formula; symmetry; method; result
barium yttrium telluride Ba2YTe3; C2/m; r2SCAN+rVV10; "energy above hull 42 meV/atom; cohesive energy 4.61 eV/atom; states at Fermi level 0.36 per eV per atom; unenhanced Sommerfeld coefficient 5.16 mJ/(mol K²); density 5.55 g/cm³; formation energy with spin-orbit coupling -1.885 eV/atom"
zirconium nickel silicide Zr4NiSi; P4/mcc; r2SCAN; "energy above hull 40 meV/atom; cohesive energy 5.87 eV/atom; states at Fermi level 0.66 per eV per atom; unenhanced Sommerfeld coefficient 9.36 mJ/(mol K²); density 6.59 g/cm³"
Ba2Pd6CuSb; C2/m; r2SCAN; "energy above hull 75 meV/atom; cohesive energy 4.03 eV/atom; states at Fermi level 0.34 per eV per atom; unenhanced Sommerfeld coefficient 8.0 mJ/(mol K²); density 8.11 g/cm³; formation energy with spin-orbit coupling -0.510 eV/atom"
Sc3IrIn3Sn2; P-62m; r2SCAN; "energy above hull 22 meV/atom; cohesive energy 4.25 eV/atom; states at Fermi level 0.31 per eV per atom; unenhanced Sommerfeld coefficient 6.48 mJ/(mol K²); density 7.58 g/cm³; formation energy with spin-orbit coupling -0.596 eV/atom"
Ca3PtAu3 intermetallic; C2/m; r2SCAN; "energy above hull 43 meV/atom; cohesive energy 4.00 eV/atom; states at Fermi level 0.31 per eV per atom; unenhanced Sommerfeld coefficient 5.18 mJ/(mol K²); density 9.12 g/cm³; formation energy with spin-orbit coupling -0.818 eV/atom"
ScNiPdZn intermetallic; F-43m; r2SCAN; "energy above hull 61 meV/atom; cohesive energy 4.13 eV/atom; states at Fermi level 0.63 per eV per atom; unenhanced Sommerfeld coefficient 5.92 mJ/(mol K²); density 7.81 g/cm³"
Ca2Mg3Au4 intermetallic; P21/c; r2SCAN; "energy above hull 0.0 meV/atom; cohesive energy 3.26 eV/atom; states at Fermi level 0.39 per eV per atom; unenhanced Sommerfeld coefficient 8.19 mJ/(mol K²); density 8.09 g/cm³; formation energy with spin-orbit coupling -0.714 eV/atom"
Ti4Mn3Ir intermetallic; Pmmm; r2SCAN; "energy above hull 14 meV/atom; cohesive energy 4.84 eV/atom; states at Fermi level 0.58 per eV per atom; unenhanced Sommerfeld coefficient 10.96 mJ/(mol K²); density 8.29 g/cm³; formation energy with spin-orbit coupling -0.393 eV/atom"
La2Ir3In5 intermetallic; Cmc21; r2SCAN; "energy above hull 29 meV/atom; cohesive energy 4.72 eV/atom; states at Fermi level 0.52 per eV per atom; unenhanced Sommerfeld coefficient 12.2 mJ/(mol K²); density 10.61 g/cm³; formation energy with spin-orbit coupling -0.590 eV/atom"
barium platinum silicide Ba2PtSi; R3m; r2SCAN+rVV10; "energy above hull 90 meV/atom; cohesive energy 4.58 eV/atom; states at Fermi level 0.74 per eV per atom; unenhanced Sommerfeld coefficient 7.00 mJ/(mol K²); density 5.69 g/cm³; formation energy with spin-orbit coupling -0.720 eV/atom"
potassium zirconium telluride KZr2Te4; C2/m; r2SCAN+rVV10; "energy above hull 0.0 meV/atom; cohesive energy 4.42 eV/atom; states at Fermi level 0.41 per eV per atom; unenhanced Sommerfeld coefficient 6.79 mJ/(mol K²); density 5.00 g/cm³; formation energy with spin-orbit coupling -1.137 eV/atom"
NiIn2 intermetallic; Fm-3m; r2SCAN; "energy above hull 11 meV/atom; cohesive energy 3.34 eV/atom; states at Fermi level 0.43 per eV per atom; unenhanced Sommerfeld coefficient 3.03 mJ/(mol K²); density 8.18 g/cm³"
Li6CdTl5 intermetallic; Immm; r2SCAN; "energy above hull 3 meV/atom; cohesive energy 2.00 eV/atom; states at Fermi level 0.31 per eV per atom; unenhanced Sommerfeld coefficient 8.8 mJ/(mol K²); density 8.15 g/cm³; formation energy with spin-orbit coupling -0.282 eV/atom"
calcium iron ruthenium silicide CaFeRuSi2; I-4m2; r2SCAN; "energy above hull 26 meV/atom; cohesive energy 5.04 eV/atom; states at Fermi level 0.39 per eV per atom; unenhanced Sommerfeld coefficient 4.55 mJ/(mol K²); density 5.17 g/cm³"
Y4RhIn intermetallic; C2/c; r2SCAN; "energy above hull 78 meV/atom; cohesive energy 4.58 eV/atom; states at Fermi level 0.77 per eV per atom; unenhanced Sommerfeld coefficient 10.92 mJ/(mol K²); density 5.70 g/cm³"
cesium indium oxide CsInO; Cmce; r2SCAN+rVV10; "energy above hull 0.0 meV/atom; cohesive energy 3.40 eV/atom; states at Fermi level 0.019 per eV per atom; unenhanced Sommerfeld coefficient 0.15 mJ/(mol K²); density 5.57 g/cm³"
rubidium yttrium protactinium selenide Rb4Y3PaSe8; R-3m; r2SCAN+rVV10; "energy above hull 20 meV/atom; cohesive energy 4.71 eV/atom; states at Fermi level 0.40 per eV per atom; unenhanced Sommerfeld coefficient 15.2 mJ/(mol K²); density 5.02 g/cm³; formation energy with spin-orbit coupling -1.901 eV/atom"
Fe2Ni5Pt5 intermetallic; C2/m; r2SCAN; "energy above hull 46 meV/atom; cohesive energy 5.27 eV/atom; states at Fermi level 0.73 per eV per atom; unenhanced Sommerfeld coefficient 20.5 mJ/(mol K²); density 14.68 g/cm³; formation energy with spin-orbit coupling -0.179 eV/atom"
MnAg2Au9 intermetallic; P4/mmm; r2SCAN; "energy above hull 9 meV/atom; cohesive energy 3.42 eV/atom; states at Fermi level 0.30 per eV per atom; unenhanced Sommerfeld coefficient 8.4 mJ/(mol K²); density 16.35 g/cm³; formation energy with spin-orbit coupling -0.114 eV/atom"
TiMn2Co5 intermetallic; I4/mmm; r2SCAN; "energy above hull 42 meV/atom; cohesive energy 4.55 eV/atom; states at Fermi level 0.63 per eV per atom; unenhanced Sommerfeld coefficient 11.84 mJ/(mol K²); density 7.84 g/cm³"
Ba8In intermetallic; I4/mmm; r2SCAN; "energy above hull 48 meV/atom; cohesive energy 2.18 eV/atom; states at Fermi level 0.86 per eV per atom; unenhanced Sommerfeld coefficient 18.18 mJ/(mol K²); density 3.79 g/cm³"
Mg2Zn4Ga3 intermetallic; P-1; r2SCAN; "energy above hull 59 meV/atom; cohesive energy 2.03 eV/atom; states at Fermi level 0.27 per eV per atom; unenhanced Sommerfeld coefficient 5.67 mJ/(mol K²); density 5.70 g/cm³"
YCu4Zn intermetallic; F-43m; r2SCAN; "energy above hull 14 meV/atom; cohesive energy 3.76 eV/atom; states at Fermi level 0.43 per eV per atom; unenhanced Sommerfeld coefficient 6.06 mJ/(mol K²); density 7.79 g/cm³"
Co2ZnSn intermetallic; Fm-3m; r2SCAN; "energy above hull 117 meV/atom; cohesive energy 3.46 eV/atom; states at Fermi level 0.40 per eV per atom; unenhanced Sommerfeld coefficient 3.76 mJ/(mol K²); density 9.46 g/cm³; formation energy with spin-orbit coupling 0.089 eV/atom"
SrAgAu; P-6m2; r2SCAN; "energy above hull 17 meV/atom; cohesive energy 3.25 eV/atom; states at Fermi level 0.32 per eV per atom; unenhanced Sommerfeld coefficient 2.25 mJ/(mol K²); density 8.39 g/cm³; formation energy with spin-orbit coupling -0.554 eV/atom"
CoNb4C2S4; P2/m; r2SCAN; "energy above hull 14 meV/atom; cohesive energy 6.18 eV/atom; states at Fermi level 0.27 per eV per atom; unenhanced Sommerfeld coefficient 6.9 mJ/(mol K²); density 6.00 g/cm³"
HfTi3Nb2 intermetallic; C2/m; r2SCAN; "energy above hull 89 meV/atom; cohesive energy 5.47 eV/atom; states at Fermi level 1.28 per eV per atom; unenhanced Sommerfeld coefficient 18.18 mJ/(mol K²); density 7.62 g/cm³; formation energy with spin-orbit coupling 0.078 eV/atom"
Ba2PdCu intermetallic; P21/m; r2SCAN; "energy above hull 37 meV/atom; cohesive energy 3.32 eV/atom; states at Fermi level 0.66 per eV per atom; unenhanced Sommerfeld coefficient 6.20 mJ/(mol K²); density 5.83 g/cm³"
Zr4CoNi intermetallic; I422; r2SCAN; "energy above hull 32 meV/atom; cohesive energy 5.58 eV/atom; states at Fermi level 1.02 per eV per atom; unenhanced Sommerfeld coefficient 14.46 mJ/(mol K²); density 7.33 g/cm³"
Hf2Ti3Sb2; C2/m; r2SCAN; "energy above hull 68 meV/atom; cohesive energy 5.00 eV/atom; states at Fermi level 0.50 per eV per atom; unenhanced Sommerfeld coefficient 8.19 mJ/(mol K²); density 8.70 g/cm³; formation energy with spin-orbit coupling -0.449 eV/atom"
CaLaN; P4/nmm; r2SCAN+rVV10; "energy above hull 57 meV/atom; cohesive energy 4.75 eV/atom; states at Fermi level 0.44 per eV per atom; unenhanced Sommerfeld coefficient 3.09 mJ/(mol K²); density 4.34 g/cm³"
Th2Rh3IrSi4; P-4m2; r2SCAN; "energy above hull 12 meV/atom; cohesive energy 6.54 eV/atom; states at Fermi level 0.54 per eV per atom; unenhanced Sommerfeld coefficient 12.8 mJ/(mol K²); density 10.39 g/cm³; formation energy with spin-orbit coupling -1.137 eV/atom"